Simulation summary

Task: estimate the r²SCAN+rVV10 result for MnTiF8 (C2/m).
Answer: total spin moment 0.00 μB/formula unit

Task: estimate the r²SCAN result for Ba4CoO4S (P3m1).
Answer: net magnetic moment 0.00 μB per formula unit

Q: What does r²SCAN give for Sn3GeO8 (C2/c)?
A: The total magnetic moment per formula unit is 0.00 μB.

Task: estimate the GGA-PBE result for RuMo (Pm-3m) (remark: doubtful; another spin order may be lower).
Answer: net moment 0.83 μB/formula unit

Task: estimate the HSE result for Ag2MnSiSe4 (I-4).
Answer: total magnetic moment 0.00 μB per formula unit

Q: What does r²SCAN give for Na2Ni(SO4)F2 (C2/m)?
A: The magnetic moment is 0.00 μB per formula unit.

Task: estimate the BLYP result for siderite (FeCO3) (R-3c) (remark: in its own antiferromagnetic order).
Answer: magnetic moment 0.00 μB/formula unit

Task: estimate the r²SCAN result for Sc2CuSi3 (P6/mmm).
Answer: magnetic moment 0.00 μB per formula unit

Q: What does r²SCAN give for Zr2Te (P63/mmc)?
A: The net moment per formula unit is 0.00 μB.

Task: estimate the r²SCAN result for Fe6GaGe (P-6m2).
Answer: magnetic moment 15.11 μB per formula unit

Q: What does r²SCAN give for YBeSi (I-4m2)?
A: The magnetic moment per formula unit is 0.00 μB.

Task: estimate the r²SCAN result for Fe7Ru2Si9 (P-3m1).
Answer: total magnetic moment per formula unit 0.00 μB

Q: What does r²SCAN+U give for Tl5U2Br12 (C2/m)?
A: The magnetic moment is 5.00 μB per formula unit.

Q: What does r²SCAN give for Sc2VFe5B2 (P4/mbm)?
A: The net moment is 0.00 μB/formula unit.

Task: estimate the r²SCAN result for BaMn3O6 (C2/m) (remark: the magnetic order is undecided).
Answer: magnetic moment 3.88 μB per formula unit

Q: What does r²SCAN give for HfNb31Ge15B (Cm)?
A: The magnetic moment is 0.00 μB per formula unit.

Q: What does r²SCAN give for W2Ir2C (P63/mmc)?
A: The net moment per formula unit is 0.00 μB.

Q: What does r²SCAN give for BaScO2F (P4/mmm)?
A: The magnetic moment per formula unit is 0.00 μB.

Q: What does r²SCAN+U give for Fe2TiO5 (Cc)?
A: The net magnetic moment is 0.00 μB/formula unit.

Task: estimate the r²SCAN result for BaAu3Ga2 (Pnma).
Answer: total magnetic moment 0.00 μB per formula unit

Task: estimate the r²SCAN+U result for HfVO4 (P2/c).
Answer: total magnetic moment per formula unit 0.00 μB

Q: What does r²SCAN give for Sc2ReIr (Fm-3m)?
A: The total spin moment is 0.30 μB per formula unit.

Q: What does r²SCAN give for Sr2IrO2S2 (Imm2) (remark: another spin order may be lower)?
A: The net magnetic moment is 0.96 μB per formula unit.

Task: estimate the PBEsol+SOC result for EuNi2In2 (C2/m) (remark: another spin order may be lower).
Answer: net moment 6.77 μB/formula unit